Computed values

Ag₂Ga₄HgLa₂Zn (space group C222, no. 21) was studied in r2SCAN, where its mean distance from Hg to its 4 nearest neighbours equals 2.724 Å.